Calculated properties

According to DFT-r2SCAN, Co3Ir (#221) has a shear modulus G of 107 GPa and an E-modulus of 278 GPa.

At the RPA+ on r2SCAN's orbitals level, a Schottky defect in rock-salt ClRb shows an E_f (infinitely separated, fully charged defects) of 2.37 eV.